crystal & space group & functional & result \\
\hline
wurtzite InSb & - & CHGNet 0.3.0 (machine-learned potential) & volume of the unit cell 146.4 Å³; number of atoms in the cell 4 \\
La$_{3}$CuGeSe$_{7}$ & P6$_{3}$, No. 173 & HSE06 & volume of the unit cell 619.2 Å³; number of atoms in the cell 24 \\
cadmium mercury zinc selenide (Cd$_{3}$Hg$_{3}$Zn$_{2}$Se$_{8}$) & Cmm2, No. 35 & r²SCAN & volume of the unit cell 877.6 Å³; number of formula units Z 2; volume per atom 27.43 Å³ \\
CsInCl3 & I4/m & r²SCAN & volume of the unit cell 3235 Å³; number of formula units Z 20; volume per atom 32.35 Å³ \\
rock salt GeTe & - & GGA-PBE & volume of the unit cell (8 atoms) 222.4 Å³ \\
BiSbTe$_{3}$ & R3m, No. 160 & LDA & volume of the unit cell (hexagonal axes, Z = 3) 483.7 Å³ \\
Cd$_{3}$SeS$_{2}$ & Imm2, No. 44 & GGA-PBEsol & volume of the unit cell 309.4 Å³; number of atoms in the cell 12 \\
lithium barium phosphide (LiBaP) & P6$_{3}$/mmc, No. 194 & r2SCAN+rVV10 & volume of the unit cell 152.2 Å³; number of formula units Z 2; volume per atom 25.37 Å³ \\
intermetallic TiTaRuAl$_{3}$ & Amm2, No. 38 & vdW-DF3-opt1 & volume of the unit cell (12 atoms) 182.4 Å³ \\
vanadium iron oxide (VFeO$_{3}$) & R3, No. 146 & GGA-PBE & volume of the unit cell (hexagonal axes, Z = 6) 304.7 Å³ \\
strontium calcium bismuth oxide (SrCa$_{4}$Bi$_{2}$O$_{2}$) & Pmm2, No. 25 & GGA-PBEsol & volume of the unit cell 221.1 Å³; number of atoms in the cell 9 \\
Mg$_{4}$SiGeO$_{8}$ & F$\bar{4}$3m, No. 216 & r2SCAN+D3(BJ)-ATM & volume of the unit cell (56 atoms) 538.9 Å³; volume per atom 9.624 Å³ \\
CaF2 & Fm-3m & r2SCAN+rVV10 & volume of the unit cell 159.0 Å³; number of formula units Z 4 \\
intermetallic BaHgPb & P6$_{3}$/mmc, No. 194 & r²SCAN & volume of the unit cell 213.8 Å³; number of formula units Z 2 \\
YScIn2N4 & P2/m & MACE-MPA-0 (machine-learned potential) & volume of the unit cell (8 atoms) 104.6 Å³ \\
vanadium carbide (V$_{3}$C$_{2}$) & R$\bar{3}$c, No. 167 & MACE-MPA-0 (machine-learned potential) & volume of the unit cell (hexagonal axes, 30 atoms) 306.4 Å³ \\
Cd$_{4}$SnSiO$_{8}$ & I$\bar{4}$, No. 82 & MACE-MPA-0 (machine-learned potential) & volume of the unit cell (28 atoms) 428.8 Å³ \\
thallium titanium oxide (Tl$_{4}$Ti$_{3}$O$_{8}$) & P$\bar{3}$m1, No. 164 & r²SCAN & volume of the unit cell 283.1 Å³; number of atoms in the cell 15; volume per atom 18.87 Å³ \\
Mg$_{4}$Te$_{3}$Se & P$\bar{4}$3m, No. 215 & PET-OMAD-S (machine-learned potential) & volume of the unit cell 251.1 Å³; number of atoms in the cell 8 \\
Cr8Fe15C6 & Fm-3m & GGA-PBE & volume of the unit cell (Z = 4) 1143 Å³ \\
Ta3TiB4 & Pm-3m & PET-OMat-S (machine-learned potential) & volume of the unit cell 95.99 Å³; number of formula units Z 1 \\
TiTa2Os2 & R-3m & GGA-PBE & volume of the unit cell (hexagonal axes) 241.3 Å³; number of formula units Z 3 \\
beta-quartz SiO$_{2}$ & - & PW91 & volume of the unit cell (9 atoms) 125.7 Å³ \\
aluminum phosphide (AlP$_{2}$) & P6/mmm, No. 191 & GGA-PBEsol & volume of the unit cell 45.08 Å³; number of formula units Z 1 \\